Calculated properties

## CsNa2VO4 (I-42m)
DFT-r2SCAN results
conduction-band effective mass: 1.84 m0

## MgHgS2 (R3m)
DFT-PBEsol results
conduction-band effective mass: 0.10 m0